DFT results

According to derived from G0W0@HSE06, triclinic WO3 [P-1] has an Eg(G0W0) − Eg(HSE06) of 0.50 eV. At the derived from G0W0@HSE06 level, bismuth indium selenide (BiInSe3) [P21/m] shows an Eg(G0W0) − Eg(HSE06) of 0.16 eV. At the derived from G0W0@HSE06 level, chalcopyrite MgGeAs2 shows an Eg(G0W0) − Eg(HSE06) of 0.34 eV.